Computed values

Formula & Space group & Theory & Result \\
\hline
Al4 Cu1 Ni1 Sr2 & Amm2 & r2SCAN & energy above the ground-state hull 10 meV per atom; E_coh per atom 3.70 eV per atom; total density of states (TDOS) at E_F 0.46 per eV per atom; bare electronic specific heat coefficient γ 8.64 mJ/(mol K²); mass per unit volume 3.96 g/cm³ \\
Sb2 Y1 Zr1 & R-3m & r²SCAN+rVV10 & energy above the ground-state hull 65 meV per atom; E_coh per atom 5.03 eV per atom; total density of states (TDOS) at E_F 0.56 per eV per atom; bare electronic specific heat coefficient γ 5.24 mJ/(mol K²); mass per unit volume 6.55 g/cm³; DFT+SOC formation energy -1.058 eV per atom \\